r2SCAN+rVV10 predicts that (SF₃)(BF₄) (trifluorosulfonium tetrafluoroborate) (#11) has a total spin moment of 0.00 μB per formula unit.
r2SCAN+U predicts that SrUO₃ (#62) has a net magnetic moment of 2.0 μB per formula unit.
r2SCAN+rVV10 predicts that LiAgI₂ (#141) has a magnetic moment of 0.00 μB per formula unit.
r2SCAN meta-GGA predicts that YMoF₆ (#148) has a total magnetic moment of 0.00 μB per formula unit.
r2SCAN meta-GGA gives RbAuO₂ (#63) a total spin moment of 0.00 μB/formula unit.
rev-vdW-DF2 gives CrVAs₂Cl₂ (#187) a magnetic moment per formula unit of 0.42 μB.
r2SCAN+U+rVV10 predicts that Mn₇S₂Cl₁₀ (#10) (remark: the magnetic order is undecided) has a total spin moment of 25.00 μB/formula unit.
r2SCAN+U predicts that MnTeO₅ (#14) has a magnetic moment of 0.00 μB/formula unit.
r2SCAN meta-GGA predicts that ZnAl₂SiO₆ (#63) has a magnetic moment of 0.00 μB/formula unit.
DFT (PBEsol) predicts that ZrTi₇N₈ (#225) has a net moment per formula unit of 0.00 μB.
r2SCAN meta-GGA gives TiTa3B4 (Amm2) a magnetic moment of 0.00 μB per formula unit.
DFT (PBEsol) predicts that CsUAgSe3 (Cmcm) has a total spin moment per formula unit of 2.00 μB.
DFT (PBEsol) gives WV₃O₈ (#10) (remark: another spin order may be lower) a net magnetisation per formula unit of 4.09 Bohr magnetons.
HSE06 hybrid DFT predicts that CaZnSi₃O₈ (#2) has a total magnetic moment of 0.00 μB per formula unit.
r2SCAN+rVV10 gives Ba2ThS6 (P42/nmc) a net magnetisation per formula unit of 0.00 Bohr magnetons.
r2SCAN+rVV10 gives SiP2N4S (Pc) a net moment of 0.00 μB/formula unit.
r2SCAN+U gives SrSCl (C2/m) a net magnetic moment of 0.00 μB/formula unit.
r2SCAN meta-GGA predicts that GdGa₃O₆ (#146) (remark: another spin order may be lower) has a magnetic moment per formula unit of 7.0 μB.
r2SCAN+rVV10 gives Hg₁₃Cd₂As₈Cl₁₂ (#14) a total magnetic moment per formula unit of 0.00 μB.
WC predicts that WC-type vanadium carbide (remark: another spin order may be lower) has a net magnetisation per formula unit of 0.64 Bohr magnetons.
r2SCAN+D4 predicts that AgBi₃S₅ (#193) has a net magnetic moment of 0.00 μB/formula unit.
r2SCAN meta-GGA predicts that Li₃Be₂As₂Cl (#139) has a net moment per formula unit of 0.00 μB.
r2SCAN+rVV10 gives Rb₂MnS₃ (#64) a net magnetic moment of 3.0 μB/formula unit.
r2SCAN meta-GGA gives Y₂PtSn₂ (#12) a total spin moment of 0.28 μB per formula unit.
r2SCAN meta-GGA gives Sc₂NiCu (#225) a net moment of 0.00 μB/formula unit.
DFT (PBEsol) predicts that SrCaRu₂O₆ (#121) (remark: another spin order may be lower) has a total spin moment per formula unit of 3.14 μB.
r2SCAN+rVV10 gives Mg₃NiSb (#55) a net magnetic moment of 0.00 μB/formula unit.
r2SCAN meta-GGA predicts that Fe₈Al (#148) has a net magnetisation per formula unit of 20.22 Bohr magnetons.
rVV10 gives Cr2N (P-31m) (remark: in its own antiferromagnetic order) a net magnetic moment of 0.00 μB/formula unit.
HSE06 hybrid DFT gives Al₂AsP (#115) a net magnetisation per formula unit of 0.00 Bohr magnetons.
r2SCAN meta-GGA gives TaO2Te (P21/m) a magnetic moment per formula unit of 0.00 μB.
r2SCAN meta-GGA gives Zr₂FeCo₃ (#166) a total spin moment per formula unit of 5.21 μB.